Simulation summary

RbSO₃Br in P3̄m1, trigonal
functional: r2SCAN
net magnetisation: 0.00 μB per formula unit

SmMnSi in P4/nmm
functional: PBEsol+SOC
remark: other calculations of this phase find no net moment
net magnetisation: 7.76 μB per formula unit

Cs2TeI6 in Fm-3m
functional: r2SCAN
net magnetisation: 0.00 μB per formula unit

MnNbZn₄ in F4̄3m, cubic
functional: TASK
net magnetisation: 0.40 μB per formula unit

Tl₂FeF₅ in P4/mmm, tetragonal
functional: r2SCAN
net magnetisation: 0.00 μB per formula unit

BiGeTe₃ in P3̄1m, trigonal
functional: optB86b-vdW
net magnetisation: 0.00 μB per formula unit

LuOCl in R3̄m, rhombohedral
functional: r2SCAN+rVV10
net magnetisation: 0.00 μB per formula unit

Ni2CrAl3O8 in R-3m
functional: HSE06
remark: another spin order may be lower
net magnetisation: 7.0 μB per formula unit

Ag₂ReF₆ in P3̄m1, trigonal
functional: PBEsol+SOC
remark: another spin order may be lower
net magnetisation: 2.89 μB per formula unit

Ni2Sc2Te5 in R-3m
functional: r2SCAN+rVV10
net magnetisation: 0.10 μB per formula unit

USn₂Se₄ in Pbam, orthorhombic
functional: r2SCAN+rVV10
net magnetisation: 2.00 μB per formula unit

Li₅CSe₂ in C2/m, monoclinic
functional: PBEsol
net magnetisation: 0.00 μB per formula unit

ThTe4 in P4/nbm
functional: r2SCAN+rVV10
net magnetisation: 0.00 μB per formula unit

Sr2SbF in P4/nmm
functional: r2SCAN
net magnetisation: 0.00 μB per formula unit

CaRe₂O₈ in I4̄, tetragonal
functional: r2SCAN
net magnetisation: 0.00 μB per formula unit

MnAsO₄ in Pnc2, orthorhombic
functional: r2SCAN+U
net magnetisation: 0.00 μB per formula unit

HgTiO₃ in C2/m, monoclinic
functional: HSEsol
net magnetisation: 0.00 μB per formula unit

Ag₂TaSbO₆ in R3̄, rhombohedral
functional: r2SCAN+rVV10
net magnetisation: 0.00 μB per formula unit

InGeSbSe₄ in R3m, rhombohedral
functional: r2SCAN+rVV10
net magnetisation: 0.00 μB per formula unit

BiSc6S4 in P63/mmc
functional: r2SCAN+rVV10
remark: the magnetic order is undecided
net magnetisation: 0.73 μB per formula unit

BiSeCl in C2/m, monoclinic
functional: r2SCAN+D4
net magnetisation: 0.00 μB per formula unit

VAu in Pm-3m
functional: TM
remark: another spin order may be lower
net magnetisation: 2.34 μB per formula unit

VSnS₂Te₂ in P3m1, trigonal
functional: PBEsol+SOC
remark: another spin order may be lower
net magnetisation: 0.92 μB per formula unit

ScPdIn₂ in I4/mmm, tetragonal
functional: r2SCAN
net magnetisation: 0.00 μB per formula unit